1. Ga3Ir2RhZr3 (space group P-62m): r2SCAN unit cell volume 153.6 Å³, number of formula units Z 1
2. CuSn3 (space group Pm-3m): PBEsol unit cell volume 90.24 Å³, number of formula units Z 1, volume per atom 22.56 Å³
3. Sn5Se7 (space group C2/m): r²SCAN+rVV10 unit cell volume (24 atoms) 641.5 Å³
4. Mo2Ru (space group P-3m1): r2SCAN unit cell volume 90.26 Å³, number of formula units Z 2
5. NbTaMo (space group I4mm): r2SCAN unit cell volume (Z = 2) 102.6 Å³
6. Y6As2P3Te (space group C2/m): PBEsol unit cell volume (Z = 2) 564.9 Å³, volume per atom 23.54 Å³
7. PdFe (space group R-3m): PBE unit cell volume (hexagonal axes, 6 atoms) 83.37 Å³
8. Hg5S4Te (space group I-4m2): Stillinger-Weber (force field) unit cell volume 532.0 Å³, number of formula units Z 2